Laboratory data

composition & method & bulk modulus [GPa] \\
\hline
KCl0.205Br0.795 (cubic, derived from single-crystal elastic constants, 298 K) & experiment & 16 \\